Simulation summary

[r2SCAN meta-GGA] MoAs (P-6m2, #187): unit cell volume = 32.28 Å³, number of atoms in the cell = 2, volume per atom = 16.14 Å³
[AM05] Ta3Mn3Sn2 (P-6m2): unit cell volume = 129.0 Å³, number of atoms in the cell = 8